{"formula": "IrPb", "sg": "P63/mmc", "xc": "r²SCAN+rVV10", "volume of the conventional unit cell (Z = 2) [Å³]": 83.61, "volume per atom [Å³]": 20.90}
{"formula": "monoclinic I1 Sb1 Se1", "sg": "C2/m", "xc": "r²SCAN+D4", "cell volume V (Z = 4) [Å³]": 393.4}
{"formula": "cubic Cd1 Cs2 H6 Os1", "sg": "Fm-3m", "xc": "r2SCAN", "cell volume V (Z = 4) [Å³]": 772.4}
{"formula": "tetragonal Ni1 Ru1 Sc2", "sg": "P4/mmm", "xc": "HSE06", "cell volume [Å³]": 64.03, "number of atoms in the cell": 4}
{"formula": "monoclinic Pt4 Sb1 Te3", "sg": "Pm", "xc": "r²SCAN+rVV10", "conventional cell volume [Å³]": 181.6, "number of atoms in the cell": 8}
{"formula": "MgSnN2", "sg": "P3m1", "xc": "PBEsol", "volume of the conventional unit cell (Z = 1) [Å³]": 56.37, "volume per atom [Å³]": 14.09}
{"formula": "tetragonal Ir3 Mg1 Zr2", "sg": "P4/mmm", "xc": "r²SCAN+D3(BJ)-ATM", "unit cell volume [Å³]": 101.2, "number of atoms in the cell": 6}
{"formula": "tetragonal Co1 Cu4", "sg": "P42/m", "xc": "EAM (force field)", "volume of the conventional unit cell [Å³]": 233.8, "number of formula units Z": 4}